First-principles data

crystal & symmetry & method & result \\
\hline
monoclinic SrCa$_5$SeTe$_5$ & Cm & DFT (r2SCAN) & cell volume V 776.1 Å³; number of atoms in the cell 24; volume per atom 32.34 Å³ \\
monoclinic Sr-Ir-Al compound Sr$_2$Ir$_2$Al & C2/c & DFT (r2SCAN) & cell volume V (Z = 4) 461.2 Å³ \\
trigonal nickel mercury selenide Ni$_2$HgSe$_3$ & P$\bar{3}$m1 & DFT (PBE) & cell volume V (Z = 2) 236.7 Å³ \\
hexagonal niobium nitride NbN & P6$_3$mc & DFT (PBE) & cell volume V (Z = 2) 53.11 Å³ \\
UHg2 & P6/mmm & PET-OMat-S (machine-learned potential) & cell volume V (3 atoms) 70.24 Å³ \\
tetragonal potassium thallium chloride KTlCl$_4$ & I4$_1$/a & DFT (PBEsol) & cell volume V 715.4 Å³; number of atoms in the cell 24 \\
cubic cerium platinum antimonide Ce$_3$Pt$_3$Sb$_4$ & I$\bar{4}$3d & r2SCAN+rVV10 & cell volume V (Z = 4) 936.8 Å³ \\
hexagonal ordered Si$_{0.5}$Ge$_{0.5}$ & P$\bar{6}$m2 & optB88-vdW & cell volume V (8 atoms) 176.9 Å³ \\
orthorhombic La-Pd-Al compound La$_3$Pd$_2$Al$_9$ & Imm2 & DFT (r2SCAN) & cell volume V (28 atoms) 578.8 Å³ \\
orthorhombic actinium hafnium oxide Ac$_2$HfO$_5$ & Pnma & DFT (r2SCAN) & cell volume V 495.0 Å³; number of atoms in the cell 32; volume per atom 15.47 Å³ \\
orthorhombic ordered Hf$_{0.5}$Zr$_{0.5}$N & Fdd2 & MACE-MPA-0 (machine-learned potential) & cell volume V 764.3 Å³; number of atoms in the cell 64 \\
rhombohedral Ca-Sn compound CaSn$_8$ & R$\bar{3}$m & DFT (r2SCAN) & cell volume V (hexagonal axes) 923.9 Å³; number of formula units Z 3; volume per atom 34.22 Å³ \\
BaTe2O6 & Cmcm & DFT (r2SCAN) & cell volume V (36 atoms) 530.6 Å³; volume per atom 14.74 Å³ \\
orthorhombic scandium titanium nitride ScTi$_2$N$_3$ & Immm & DFT (PBE) & cell volume V 121.8 Å³; number of atoms in the cell 12 \\
orthorhombic Ti-Nb-Al compound TiNbAl$_2$ & Amm2 & DFT (PBEsol) & cell volume V (24 atoms) 385.6 Å³ \\
orthorhombic Ti$_3$GeO$_8$ & C222 & PET-MAD-S 1.6 (machine-learned potential) & cell volume V 267.4 Å³; number of atoms in the cell 24 \\